First-principles data

KMnAs [P4/nmm]
functional: PET-OMat-S (machine-learned potential)
conventional cell volume: 143.7 Å³
number of atoms in the cell: 6
volume per atom: 23.96 Å³

Zr4GaN3 [Pm-3m]
functional: MACE-MPA-0 (machine-learned potential)
conventional cell volume (8 atoms): 114.3 Å³
volume per atom: 14.29 Å³

SnGe2 [P-6m2]
functional: PET-MAD-S 1.6 (machine-learned potential)
conventional cell volume: 325.7 Å³
number of formula units Z: 4

EuCuAs [I41md]
functional: DFT (r2SCAN)
conventional cell volume (12 atoms): 251.9 Å³

cubic cobalt monogermanide
functional: DFT (r2SCAN)
conventional cell volume: 96.56 Å³
number of formula units Z: 4
volume per atom: 12.07 Å³

InB2P3 [Imm2]
functional: MACE-MPA-0 (machine-learned potential)
conventional cell volume (12 atoms): 183.6 Å³

LiGaSe2 [Pna21]
functional: vdW-DF2
conventional cell volume: 408.5 Å³
number of formula units Z: 4

Ta2VSiC4 [P3m1]
functional: PET-OMAD-S (machine-learned potential)
conventional cell volume: 99.29 Å³
number of formula units Z: 1

LaCu2P2 [I4/mmm]
functional: SCAN
conventional cell volume (Z = 2): 169.5 Å³

Zr2TiPdSi4 [Pm]
functional: DFT (r2SCAN)
conventional cell volume: 129.6 Å³
number of atoms in the cell: 8

AuCd-type NbPt
functional: DFT (PBEsol)
conventional cell volume (Z = 2): 63.50 Å³
volume per atom: 15.87 Å³

Ta2Cr2AlC3 [P6_3/mmc]
functional: DFT (PBEsol)
conventional cell volume (16 atoms): 179.8 Å³
volume per atom: 11.24 Å³

V2O4·H2O [Fmm2]
functional: r2SCAN+U
conventional cell volume (Z = 4): 430.6 Å³
volume per atom: 11.96 Å³

indium monoselenide [C2/m]
functional: r2SCAN+rVV10
conventional cell volume: 700.5 Å³
number of atoms in the cell: 24

zinc metastannate [R3c]
functional: PET-OMAD-S (machine-learned potential)
conventional cell volume (hexagonal axes): 338.5 Å³
number of atoms in the cell: 30

copper
functional: MEAM (force field)
conventional cell volume (4 atoms): 47.17 Å³

ordered In0.25Ga0.25Al0.5P0.25As0.75 [Amm2]
functional: DFT (PBEsol)
conventional cell volume: 374.9 Å³
number of atoms in the cell: 16

Rb2LiScH6 [Fm-3m]
functional: DFT (PBEsol)
conventional cell volume: 585.2 Å³
number of formula units Z: 4

Ni2Pd7 [Fmmm]
functional: DFT (r2SCAN)
conventional cell volume: 508.4 Å³
number of formula units Z: 4
volume per atom: 14.12 Å³

ordered LaAgSb0.5P0.5 [P-6m2]
functional: DFT (PBEsol)
conventional cell volume: 142.9 Å³
number of atoms in the cell: 6
volume per atom: 23.81 Å³

HfZr3Ti4Al6 [Imm2]
functional: DFT (PBEsol)
conventional cell volume: 489.7 Å³
number of atoms in the cell: 28
volume per atom: 17.49 Å³

tetragonal perovskite BTO
functional: MACE-MPA-0 (machine-learned potential)
conventional cell volume: 67.18 Å³
number of atoms in the cell: 5
volume per atom: 13.44 Å³

La11LuRu36Si23C [Amm2]
functional: DFT (r2SCAN)
conventional cell volume: 2370 Å³
number of formula units Z: 2
volume per atom: 16.46 Å³

cobalt fluoride [P-3m1]
functional: r2SCAN+U
conventional cell volume (Z = 1): 37.80 Å³